Simulation summary

When Zr3SiP (space group Cmcm) is calculated with SOGGA11, the cell volume (Z = 4) is 407.5 Å³.
When Cd4PTe2Br (space group Pmm2) is calculated with PET-OMat-S+D3(BJ) (machine-learned potential), the cell volume is 257.7 Å³ and the number of formula units Z is 1.
We ran rev-vdW-DF2 on WSeTe (space group P6̄m2, No. 187) and found that its unit cell volume (Z = 2) is 137.5 Å³.
When CdPbS₂ (space group P4/mmm, No. 123) is calculated with GGA-PBEsol, the conventional cell volume is 82.89 Å³ and the number of atoms in the cell is 4.
When antiperovskite Sc₃BPb is calculated with r²SCAN, the unit-cell volume (5 atoms) is 102.7 Å³.
We ran PET-OMat-S (machine-learned potential) on Ga₂InPAs₂ (space group I4̄m2, No. 119) and found that its cell volume V is 295.2 Å³ and its number of formula units Z is 2.
We ran r²SCAN on In₅Se₅Br (space group Pmn2₁, No. 31) and found that its conventional cell volume (22 atoms) is 606.1 Å³.
We ran HSE06 on B1 lanthanum monotelluride and found that its unit cell volume is 269.2 Å³ and its number of formula units Z is 4.
When GeO (germanous oxide) (space group Cmce, No. 64) is calculated with MACE-MPA-0 (machine-learned potential), the volume of the conventional unit cell (Z = 8) is 250.5 Å³.
We ran r²SCAN on Ti₃Te₂O₁₂ (space group P312, No. 149) and found that its cell volume (17 atoms) is 194.5 Å³.
When Zn₂AsI (space group I4̄2d, No. 122) is calculated with HSE06, the cell volume is 447.5 Å³, the number of formula units Z is 4 and the volume per atom is 27.97 Å³.
We ran r²SCAN on Hf₃Zr₃GaSb₂ (space group P6̄2m, No. 189) and found that its cell volume (Z = 1) is 193.7 Å³ and its volume per atom is 21.52 Å³.
We ran GGA-PBEsol on Ti₄Se₃S (space group C2, No. 5) and found that its cell volume V is 255.2 Å³, its number of formula units Z is 2 and its volume per atom is 15.95 Å³.
We ran r²SCAN on zeta-Ta4C3 (space group R-3m) and found that its unit-cell volume (hexagonal axes) is 257.9 Å³ and its number of atoms in the cell is 21.
We ran r²SCAN on NaNiGa2Ge (space group I4mm) and found that its unit cell volume is 174.8 Å³ and its number of atoms in the cell is 10.
We ran LDA on Pb₄Ge₃Sn (space group Pmm2, No. 25) and found that its cell volume (8 atoms) is 256.0 Å³.